When N2SSc3 (10-12) (P63/mmc, #194) is calculated with r2SCAN+rVV10, the E_vac − EF is 3.18 eV.
We ran r2SCAN meta-GGA on Al2C3Y2 (0001) (R-3m, #166) and found that its E_vac − EF is 3.79 eV.
We ran r2SCAN meta-GGA on As4Fe4Nb4Ta (210) (I4/m, #87) and found that its E_vac − EF is 4.20 eV.
When Cr3Ir (110) (Pm-3n, #223) (terminated by Cr over Cr and Ir) is calculated with r2SCAN meta-GGA, the E_vac − EF is 4.09 eV.
We ran r2SCAN meta-GGA on InPtSc (11-21) (P-62m, #189) (terminated by half a plane of Pt over 2 Pt) and found that its E_vac − EF is 4.07 eV.
When CoW2 (001) (P42/mnm, #136) is calculated with r2SCAN meta-GGA, the E_vac − EF is 4.44 eV.
We ran r2SCAN meta-GGA on Cu5S7Sn2 (20-1) (C2, #5) (terminated by half a plane of Cu over S) and found that its E_vac − EF is 5.49 eV.
We ran r2SCAN meta-GGA on NdRhSi2 (010) (Cmcm, #63) (terminated by Si over Nd) and found that its E_vac − EF is 4.56 eV.
We ran r2SCAN meta-GGA on Mo2S4V (001) (C2/m, #12) (terminated by half a plane of S over V) and found that its E_vac − EF is 4.57 eV.
We ran r2SCAN meta-GGA on CGeV3 (130) (Cmcm, #63) and found that its E_vac − EF is 4.53 eV.
When Ni2SnZr2 (110) (P4/mbm, #127) (terminated by Zr over Ni) is calculated with r2SCAN meta-GGA, the E_vac − EF is 3.45 eV.
When the (001) surface of HfAu4Zn (C2/m) (ending in Au over Au and Hf) is calculated with r2SCAN meta-GGA, the E_vac − EF is 4.53 eV.